Formula; Symmetry; System; Theory; Magnetic moment per atom [Bohr magnetons per atom]
monoclinic Sr7Pb2Nb2N6; C2, no. 5; -; DFT (r2SCAN); 0.0
monoclinic Co3Sn3As4; P21/c, no. 14; -; r2SCAN+rVV10; 0.1
tetragonal Ba3Y2O6; I4/mmm, no. 139; -; DFT (r2SCAN); 0.0
Ag8BiIn8Te7S7At; P1; -; HSEsol; 0.0
FeCo4Zn2; Cmmm; -; DFT (r2SCAN); 1.4
cubic Po3TeO8; Ia-3, no. 206; -; hybrid DFT (HSE06); 0.0
tetragonal MnAl3; P42/mnm, no. 136; -; DFT (r2SCAN); 0.0
orthorhombic BiAsS3; Pnma, no. 62; -; r2SCAN+rVV10; 0.0
cubic VFeBeGa; F-43m, no. 216; -; DFT (r2SCAN); 0.0
Sc3NiIn2; P4/mmm; -; r2SCAN+rVV10; 0.1
tetragonal IrCoAl2; P4/mmm, no. 123; ε_biax = +2% in the (001) plane; MS1; 0.1
tetragonal La2BiTe3; P-4m2, no. 115; -; r2SCAN+rVV10; 0.0
orthorhombic ordered Cs0.6Na0.4I; Immm, no. 71; -; r2SCAN+rVV10; 0.0
GaVO2; C2/m; -; r2SCAN+U; 0.0
cubic WFe4Al; F-43m, no. 216; -; DFT (r2SCAN); 1.4
cubic K2RuBr6; Fm-3m, no. 225; -; OFR2; 0.2